Formula & Space group & Functional & Result \\
\hline
La$_{3}$Si & Pnma, no. 62 & r²SCAN & volume of the unit cell (Z = 4) 527.0 Å³; volume per atom 32.94 Å³ \\
Nd5Pt3 & P63/mcm & r²SCAN & cell volume V 420.8 Å³; number of formula units Z 2 \\
RbNbBr$_{6}$ & R$\bar{3}$, no. 148 & r2SCAN+rVV10 & unit cell volume (hexagonal axes) 756.7 Å³; number of formula units Z 3 \\
Cu$_{3}$TaS$_{4}$ (copper tantalum sulfide) & I$\bar{4}$2m, no. 121 & r²SCAN & cell volume V 299.0 Å³; number of atoms in the cell 16 \\
VN (vanadium nitride) & I4$_{1}$md, no. 109 & SevenNet-0 (machine-learned potential) & volume of the unit cell 69.04 Å³; number of atoms in the cell 8 \\
Ta (tantalum) & I4/mmm, no. 139 & r²SCAN & cell volume V 36.89 Å³; number of atoms in the cell 2; volume per atom 18.44 Å³ \\
BaSr$_{2}$Pt$_{2}$ & P4/mbm, no. 127 & r²SCAN & cell volume V 300.5 Å³; number of atoms in the cell 10 \\
Ta$_{4}$Nb$_{3}$ & R$\bar{3}$m, no. 166 & r²SCAN & cell volume (hexagonal axes, 21 atoms) 378.5 Å³; volume per atom 18.02 Å³ \\
EuCo$_{4}$P$_{3}$ & P4/mmm, no. 123 & HSE & cell volume 108.5 Å³; number of atoms in the cell 8; volume per atom 13.56 Å³ \\
Be$_{3}$ZnS$_{2}$Se$_{2}$ & R3m, no. 160 & GGA-PBEsol & cell volume (hexagonal axes) 403.3 Å³; number of atoms in the cell 24 \\
Y$_{6}$InGaN$_{8}$ & C2/m, no. 12 & PET-MAD-S 1.6 (machine-learned potential) & volume of the conventional unit cell 439.2 Å³; number of atoms in the cell 32; volume per atom 13.72 Å³ \\
GaAl$_{4}$Sb$_{5}$ & I$\bar{4}$, no. 82 & PET-OMAD-S+D3(BJ) (machine-learned potential) & cell volume 561.3 Å³; number of formula units Z 2 \\
VO$_{2}$ (vanadium dioxide) & Imma, no. 74 & r2SCAN+U & unit cell volume (Z = 4) 132.0 Å³ \\
CoCuO$_{3}$ & C2/m, no. 12 & r²SCAN & volume of the unit cell 191.3 Å³; number of formula units Z 4 \\
ZnCdSi$_{2}$As$_{4}$ & I$\bar{4}$, no. 82 & PET-MAD-S 1.6+D3(BJ) (machine-learned potential) & conventional cell volume 357.5 Å³; number of formula units Z 2 \\
Mo$_{2}$CH & R$\bar{3}$m, no. 166 & r²SCAN & conventional cell volume (hexagonal axes) 113.6 Å³; number of atoms in the cell 12; volume per atom 9.470 Å³ \\
ZrTiGeSi3 & C2 & r²SCAN & volume of the conventional unit cell 189.3 Å³; number of formula units Z 2 \\
Sc$_{3}$AlN$_{4}$ & P4/mmm, no. 123 & PET-MAD-S 1.6 (machine-learned potential) & unit cell volume (8 atoms) 84.95 Å³; volume per atom 10.62 Å³ \\
LaAsO4 & I41/amd & DFT-LDA & cell volume V 348.0 Å³; number of formula units Z 4; volume per atom 14.50 Å³ \\
SnMgGe$_{2}$N$_{4}$ & Cm, no. 8 & PET-MAD-S 1.6+D3(BJ) (machine-learned potential) & unit cell volume (Z = 2) 210.5 Å³ \\
Pt$_{4}$CuGa & C2/m, no. 12 & r2SCAN+SOC & volume of the conventional unit cell (Z = 2) 172.3 Å³ \\
CeCoSi$_{2}$ & Cmcm, no. 63 & GGA-PBEsol & volume of the conventional unit cell (16 atoms) 259.7 Å³ \\
Hg2SeTe & R3m & GGA-PBE & unit cell volume (hexagonal axes) 406.5 Å³; number of formula units Z 3; volume per atom 33.88 Å³ \\
La$_{3}$Ni$_{2}$B$_{2}$N$_{3}$ & I4/mmm, no. 139 & r²SCAN & conventional cell volume (Z = 2) 281.2 Å³ \\